Computed values

Q: What does r2SCAN+rVV10 give for Ti2IrS6 in No. 12?
A: The λ_dip (reflectance) is 400 nm and the minimum reflectance of the dip is 32 %.

Q: What does r²SCAN give for Na4P3 in Cmcm?
A: The λ_dip (reflectance) is 600 nm and the minimum reflectance of the dip is 15 %.

Q: What does r²SCAN give for FeCo2Ni in No. 67?
A: The λ_dip (reflectance) is 450 nm and the minimum reflectance of the dip is 57 %.

Q: What does r²SCAN give for Ag5S in Cmmm?
A: The λ_dip (reflectance) is 740 nm and the minimum reflectance of the dip is 48 %.

Q: What does r²SCAN give for YPt6B2 in No. 191?
A: The λ_dip (reflectance) is 610 nm and the minimum reflectance of the dip is 49 %.

Task: estimate the r2SCAN+rVV10 result for neodymium antimonide (NdSb) in No. 123.
Answer: λ_dip (reflectance) 570 nm and minimum reflectance of the dip 47 %

Q: What does r2SCAN+rVV10 give for CsCd4Sb3 in No. 123?
A: The λ_dip (reflectance) is 410 nm and the minimum reflectance of the dip is 47 %.

Q: What does r²SCAN give for C14 Laves phase KAg2?
A: The λ_dip (reflectance) is 730 nm and the minimum reflectance of the dip is 48 %.